First-principles data

DFT-r2SCAN gives Li3AgO3 (P4_2/mnm, #136) an electron effective mass of 1.50 mₑ.

DFT-r2SCAN gives Rb2SiH4 (P2_1/m, #11) an electron effective mass of 0.79 mₑ.

HSE06 with spin-orbit coupling where it matters, over all directions predicts that monoclinic lanthanum tantalate (P2_1/c, #14) has an electron effective mass of 1.25 mₑ.

DFT-r2SCAN predicts that Cs2AgGa3F12 (R-3m, #166) has an electron effective mass of 0.53 mₑ.

DFT-r2SCAN gives Al4BAs5 (I-4m2, #119) (lattice fixed to that of Al4BP5) an electron effective mass of 0.34 mₑ.

r2SCAN+rVV10 predicts that RbScGeTe3 (P2_1/m, #11) has an electron effective mass of 0.37 mₑ.

DFT-r2SCAN gives Ag2SbAlS4 (I-4) an electron effective mass of 0.76 mₑ.

rSCAN predicts that Ca3SeTe2 (P-3m1, #164) has an electron effective mass of 0.38 mₑ.

SCAN+rVV10 predicts that Rb2K3NaO2Te (Pmm2) (remark: doubtful: the cell isn't fully relaxed) has an electron effective mass of 0.44 mₑ.

r2SCAN+U+rVV10 predicts that CsCo2SbBr8 (R-3) has an electron effective mass of 10.00 mₑ.

DFT-r2SCAN gives KCaIrH6 (F-43m) an electron effective mass of 0.61 mₑ.

BLYP gives GeZr2O6 (Cm, #8) an electron effective mass of 0.73 mₑ.